Computed values

Compound & Space group & Functional & Result \\
\hline
NaSbSe2 & P2/c & PET-MAD-S 1.6 (machine-learned potential) & conventional cell volume (16 atoms) 436.2 Å³ \\
AgBiGe2P4 & I-4 & LDA & conventional cell volume (16 atoms) 358.1 Å³ \\
Hf2N2S & P-3m1 & r²SCANh & conventional cell volume (Z = 1) 71.00 Å³ \\
Cs4TlIBr4 & I4/m & PBE & conventional cell volume (Z = 2) 994.4 Å³ \\
BaAl2Te4 (barium aluminum telluride) & I422 & PBEsol+D3(BJ) & conventional cell volume 453.1 Å³; number of formula units Z 2 \\
Sr2Ca2Ni3C5 (strontium calcium nickel carbide) & C2/m & r2SCAN & conventional cell volume (Z = 2) 400.1 Å³ \\
Pa2O4Se & R-3m & r2SCAN & conventional cell volume (hexagonal axes, 21 atoms) 299.7 Å³ \\
HfSnS2Se2 & P2/m & LDA & conventional cell volume (6 atoms) 137.1 Å³ \\
patronite vanadium tetrasulfide & C2/c & r²SCAN+rVV10 & conventional cell volume (Z = 8) 840.8 Å³; volume per atom 21.02 Å³ \\
Ru6Ag6CuNi3 intermetallic & Fmm2 & SevenNet-l3i5 (machine-learned potential) & conventional cell volume 941.6 Å³; number of formula units Z 4; volume per atom 14.71 Å³ \\
xenon & Im-3m & PET-OMAD-S+D3(BJ) (machine-learned potential) & conventional cell volume (2 atoms) 114.7 Å³ \\
Mg2HgZnS4 (magnesium mercury zinc sulfide) & Cm & HSE06 & conventional cell volume 363.0 Å³; number of atoms in the cell 16; volume per atom 22.69 Å³ \\